Simulation summary

[r2SCAN+rVV10 with HSE06 band edges] C20H10BF2N3S4 (P-1), Cl on F's site, site 2i at 0.09 0.82 0.14, in equilibrium with the phases into which the crystal would decompose: formation energy with Fermi level in mid gap = 1.08 eV
[r2SCAN with HSE06 band edges] Ga3AlN4 (Pm), Al vacancy, in the growth that favours it most: formation energy with Fermi level in mid gap = 7.08 eV
[r2SCAN with HSE06 band edges] monoclinic Ag₂SiSe₃ (P2₁/c), As-for-Se substitution, site 4e at 0.34 0.18 0.02, in the growth that favours it most: formation energy with Fermi level in mid gap = 0.74 eV
[r2SCAN with HSE06 band edges] orthorhombic InSiP₃ (Pnma), Ge-for-P substitution, site 8d at 0.1 0.07 0.59, in the growth that favours it most: formation energy with Fermi level in mid gap = 0.64 eV
[r2SCAN with HSE06 band edges] Y2(CN2)3 (C2/m), S on N's site, site 4i at 0.01 0 0.24, in equilibrium with the phases into which the crystal would decompose: formation energy with Fermi level in mid gap = 3.27 eV
[r2SCAN with HSE06 band edges] monoclinic Mg₂Pt₃O₈ (C2/m), Pt vacancy, site 2a at 0 0 0, in equilibrium with the phases into which the crystal would decompose (remark: further charges may be stable): formation energy with Fermi level in mid gap = 1.92 eV
[r2SCAN+rVV10 with HSE06 band edges] β-lead(II) oxide (Pbcm), O vacancy, in the growth that favours it most (remark: further charges may be stable): formation energy with Fermi level in mid gap = 0.23 eV
[r2SCAN+rVV10 with HSE06 band edges] monoclinic K₃BAs₂ (C2/c), Si-for-B substitution, in the growth that favours it most: formation energy with Fermi level in mid gap = 1.51 eV
[r2SCAN with HSE06 band edges] tetragonal Ag₂MgGeO₄ (I4̄), H interstitial, in equilibrium with the phases into which the crystal would decompose: formation energy with Fermi level in mid gap = 0.75 eV
[r2SCAN with HSE06 band edges] monoclinic Ca₂HfZrO₆ (P2₁/c), N-for-O substitution, site 4e at 0.14 0.2 0.44, in the growth that favours it most (remark: further charges may be stable): formation energy with Fermi level in mid gap = 1.54 eV
[r2SCAN with HSE06 band edges] BiZn2VO6 (P-1), Sn on Bi's site, in the growth that favours it most (remark: further charges may be stable): formation energy with Fermi level in mid gap = 1.19 eV
[r2SCAN+rVV10 with HSE06 band edges] trigonal Mg₂Al₂S₅ (P3̄m1), Li-for-Mg substitution, in the growth that favours it most: formation energy with Fermi level in mid gap = 0.49 eV
[r2SCAN+rVV10 with HSE06 band edges] triclinic Ge₈Se₇S (P1̄), S antisite on the Se site, site 2i at 0.39 0.41 0.65, in the growth that favours it most: formation energy with Fermi level in mid gap = 0.02 eV
[r2SCAN with HSE06 band edges] orthorhombic Ca₂TiO₄ (Pnma), Li-for-Ca substitution, site 4a at 0 0 0, in the growth that favours it most (remark: further charges may be stable): formation energy with Fermi level in mid gap = 0.64 eV
[r2SCAN+rVV10 with HSE06 band edges] rhombohedral CdAl₄Sb₄S (R3m), F-for-S substitution, in the growth that favours it most: formation energy with Fermi level in mid gap = 1.83 eV
[r2SCAN+rVV10 with HSE06 band edges] orthorhombic Cu₂CdGeTe₂Se₂ (Fmm2), Cd vacancy, in the growth that favours it most: formation energy with Fermi level in mid gap = 0.74 eV
[r2SCAN with HSE06 band edges] rhombohedral HgCdO₂ (R3̄m), Li-for-Cd substitution, in equilibrium with the phases into which the crystal would decompose: formation energy with Fermi level in mid gap = 1.64 eV
[r2SCAN with HSE06 band edges] orthorhombic magnesium silicon nitride (Pna2₁), Al-for-Si substitution, in the growth that favours it most (remark: further charges may be stable): formation energy with Fermi level in mid gap = 0.13 eV
[r2SCAN+rVV10 with HSE06 band edges] BaCaZnP2 (Cmc21), P vacancy, site 4a at 0 0.45 0.51, in the growth that favours it most (remark: further charges may be stable): formation energy with Fermi level in mid gap = 1.05 eV
[r2SCAN with HSE06 band edges] CuNiSbS3 (P212121), Te on Sb's site, in the growth that favours it most: formation energy with Fermi level in mid gap = 0.95 eV
[r2SCAN with HSE06 band edges] tetragonal BaAu₂O₄ (I4₁/a), Ba vacancy, in equilibrium with the phases into which the crystal would decompose: formation energy with Fermi level in mid gap = 3.84 eV
[r2SCAN+rVV10 with HSE06 band edges] NaSmSe2 (R-3m), Mg on Na's site, in the growth that favours it most: formation energy with Fermi level in mid gap = -0.54 eV
[r2SCAN with HSE06 band edges] monoclinic KSi₂P₃ (C2/c), Ba-for-K substitution, site 8f at 0.17 0.44 0.43, in the growth that favours it most (remark: further charges may be stable): formation energy with Fermi level in mid gap = -0.43 eV
[r2SCAN with HSE06 band edges] Sr7Zr(BO3)6 (R-3), O vacancy, site 18f at 0.01 0.74 0.8, in the growth that favours it most: formation energy with Fermi level in mid gap = 1.47 eV
[r2SCAN with HSE06 band edges] dolomite CaMg(CO3)2 (R-3), interstitial H, in the growth that favours it most (remark: further charges may be stable): formation energy with Fermi level in mid gap = 1.99 eV
[r2SCAN with HSE06 band edges] rhombohedral indium gallium zinc oxide (R3m), Y-for-Zn substitution, in the growth that favours it most (remark: further charges may be stable): formation energy with Fermi level in mid gap = -0.52 eV
[r2SCAN with HSE06 band edges] monoclinic LiSeF₅ (Cc), Li vacancy, in the growth that favours it most (remark: further charges may be stable): formation energy with Fermi level in mid gap = -0.32 eV
[r2SCAN with HSE06 band edges] zinc selenide, Cr-for-Zn substitution, in the growth that favours it most: formation energy with Fermi level in mid gap = 0.85 eV
[r2SCAN with HSE06 band edges] monoclinic antimony sulfate (P2₁/c), C-for-O substitution, site 4e at 0.16 0.56 0.4, in the growth that favours it most (remark: further charges may be stable): formation energy with Fermi level in mid gap = 4.23 eV
[r2SCAN with HSE06 band edges] burpalite (Na₂CaZrSi₂O₇F₂), Si vacancy, site 4e at 0.35 0.62 0.83, in the growth that favours it most (remark: further charges may be stable): formation energy with Fermi level in mid gap = 5.09 eV
[r2SCAN with HSE06 band edges] HoPdBi (F-43m), interstitial H, in the growth that favours it most: formation energy with Fermi level in mid gap = 1.45 eV
[r2SCAN with HSE06 band edges] CuAu-ordered GaAlN2 (P-4m2), Ga on Al's site, in the growth that favours it most: formation energy with Fermi level in mid gap = 0.05 eV